First-principles data

Task: estimate the r²SCAN+U result for tetragonal Cu₂SrBaO₄ (space group P4/mmm).
Answer: net magnetic moment 0.00 μB per atom

Q: What does r²SCAN+rVV10 give for Li(O2)4 (space group R-3m)?
A: The vibrational free energy (50 K) is 69 meV/atom, the vibrational free energy (100 K) is 66 meV/atom, the vibrational free energy (200 K) is 51 meV/atom, the vibrational free energy (298 K) is 28 meV/atom, the vibrational free energy (600 K) is -80 meV/atom and the vibrational free energy (1000 K) is -277 meV/atom.

Q: What does LDA give for Ag2HgGeS2Te2 (space group C2) (-3% uniaxial strain along [010]) (remark: doubtful: the gap is so narrow that the bands may be crossed or inverted)?
A: The calculated band gap is 0.08 eV.

Task: estimate the PBEsol result for hexagonal V₂SiAs (space group P6̄m2).
Answer: shear modulus 65 GPa and Young's modulus 173 GPa

Task: estimate the r2SCAN result for triclinic Sr₂BaGe₃O₉ (space group P1̄).
Answer: vibrational free energy (50 K) 64 meV/atom, vibrational free energy (100 K) 61 meV/atom, vibrational free energy (200 K) 49 meV/atom, vibrational free energy (298 K) 29 meV/atom, vibrational free energy (600 K) -68 meV/atom and vibrational free energy (1000 K) -253 meV/atom

Q: What does r2SCAN give for Ba8Ag2Ga (space group C2/m)?
A: The magnetisation is 0.005 T and the spin polarisation at Fermi level is -3 %.

Q: What does r²SCAN with HSE06 band edges give for a vacant yttrium site (Vac(Y)) in monoclinic Y₄C₇ (space group P2₁/c) (Wyckoff site 4e at 0.05, 0.16, 0.16, growth conditions giving the lowest defect formation energy) (remark: further charges may be stable)?
A: The formation energy with Fermi level in mid gap is 5.46 eV.

Task: estimate the r2SCAN result for hexagonal HfGaN₂ (space group P6₃mc).
Answer: calculated band gap 0.00 eV

Q: What does r²SCAN+rVV10 with HSE06 band edges give for a SnSe₂/ZrNBr heterobilayer?
A: The electron barrier from the lower sheet into the upper is -0.631 eV.

Task: estimate the HSE06 result for orthorhombic U₃CeO₈ (space group Cmmm).
Answer: volume 13.5 Å³ per atom

Task: estimate the r2SCAN result for MgTiIrIn (space group P4mm).
Answer: states at the Fermi level per eV per atom of its element (Ti 3d) 0.30, states at the Fermi level per eV per atom of its element (Ir 5d) 0.060, states at the Fermi level per eV per atom of its element (In 5s) 0.003 and states at the Fermi level per eV per atom of its element (In 5p) 0.10

Task: estimate the r2SCAN result for zircon-type VHoO₄.
Answer: electronic permittivity 4.00, ionic permittivity 7.05, refractive index 2.00, birefringence 0.190, reflectance below the gap 0.111 and electronic polarisability 9.38 Å³ per formula unit